Ag2ZnSnS4 in I-4 was studied in PBEsol, where its cell volume V (Z = 2) equals 356.4 Å³.
Mg4ZnHgO6 in C2/m was studied in PBEsol, where its volume of the conventional unit cell equals 248.2 Å³ and its number of atoms in the cell equals 24.
CoNi<sub>7</sub>Ge<sub>8</sub> in P-1 was studied in r²SCAN, where its volume of the unit cell equals 423.0 Å³ and its number of formula units Z equals 2.
Mg<sub>3</sub>SeS<sub>2</sub> in Cc was studied in r²SCAN+rVV10, where its unit-cell volume (Z = 4) equals 566.9 Å³.
TiNiSi<sub>4</sub> in R-3m was studied in r²SCAN, where its unit cell volume (hexagonal axes, 18 atoms) equals 262.8 Å³.
WP2 in I4/mcm was studied in rev-vdW-DF2, where its unit cell volume equals 176.7 Å³, its number of formula units Z equals 4 and its volume per atom equals 14.73 Å³.
fcc iron was studied in CHGNet 0.3.0 (machine-learned potential) (remark: not the ground state), where its cell volume (4 atoms) equals 42.71 Å³.
Within r²SCAN, GdIn<sub>6</sub>GaSe<sub>20</sub> in P2<sub>1</sub> is found to have a cell volume (Z = 2) of 1697 Å³.